Computed values

According to r²SCAN+rVV10 with HSE06 band edges, Pm-3m BaZrO3(110) on P-3m1 CaMg2Sb2(0001) has a valence band lineup (BaZrO3 measured from CaMg2Sb2) of -3.88 eV and a conduction band lineup (BaZrO3 measured from CaMg2Sb2) of -0.378 eV.

According to r²SCAN+rVV10 with HSE06 band edges, a CdZnTe2(100) [zincblende (110)]/FeSi(100) stack, coincidence cell 4 has a valence band lineup (CdZnTe2 measured from FeSi) of 0.0884 eV and a conduction band lineup (CdZnTe2 measured from FeSi) of 0.162 eV.

According to r²SCAN+rVV10 with HSE06 band edges, a SrCaSn(100)/LiO(0001) stack has a valence band lineup (SrCaSn measured from LiO) of 2.62 eV and a conduction band lineup (SrCaSn measured from LiO) of -1.12 eV.

At the r²SCAN+rVV10 with HSE06 band edges level, an YNiSb(110)/YF3(010) stack shows a valence band lineup (YNiSb measured from YF3) of 7.88 eV and a conduction band lineup (YNiSb measured from YF3) of -2.03 eV.

At the r²SCAN+rVV10 with HSE06 band edges level, a monoclinic HfO2(10-1)/ZnO(10-10) stack shows a valence band lineup (HfO2 measured from ZnO) of -0.21 eV and a conduction band lineup (HfO2 measured from ZnO) of 2.93 eV. As measured, the interface of HfO2 with ZnO has a conduction band offset of 2.29 eV (HfO2's edge is the higher).

At the r²SCAN+rVV10 with HSE06 band edges level, a Zn2SnO4(001) [spinel (100)]/ZnRh2O4(100) stack shows a valence band lineup (Zn2SnO4 measured from ZnRh2O4) of -1.01 eV and a conduction band lineup (Zn2SnO4 measured from ZnRh2O4) of -1.13 eV.

At the r²SCAN+rVV10 with HSE06 band edges level, an Ag2BaGeS4(001)/CsPbF3(100) stack shows a valence band lineup (Ag2BaGeS4 measured from CsPbF3) of 0.86 eV.

At the r²SCAN+rVV10 with HSE06 band edges level, C2/c Y2SiO5(10-1) on P42/mnm SnO2(110) shows a valence band lineup (Y2SiO5 measured from SnO2) of 0.21 eV and a conduction band lineup (Y2SiO5 measured from SnO2) of 3.92 eV.

According to r²SCAN+rVV10 with HSE06 band edges, P3121 AlAsO4(01-12) on P213 OsSi(100) has a valence band lineup (AlAsO4 measured from OsSi) of -3.78 eV and a conduction band lineup (AlAsO4 measured from OsSi) of 1.66 eV.

At the r²SCAN+rVV10 with HSE06 band edges level, a GaS(0001)/Bi2Se3(0001) stack shows a valence band lineup (GaS measured from Bi2Se3) of -0.282 eV and a conduction band lineup (GaS measured from Bi2Se3) of 1.77 eV.

According to r²SCAN+rVV10 with HSE06 band edges, Pm-3m SrZrO3(110) on P42/nmc HfO2(100) has a valence band lineup (SrZrO3 measured from HfO2) of 0.201 eV and a conduction band lineup (SrZrO3 measured from HfO2) of -1.25 eV.

At the r²SCAN+rVV10 with HSE06 band edges level, an AlF3(01-12)/BeF2(10-10) stack shows a valence band lineup (AlF3 measured from BeF2) of 0.16 eV and a conduction band lineup (AlF3 measured from BeF2) of -0.16 eV.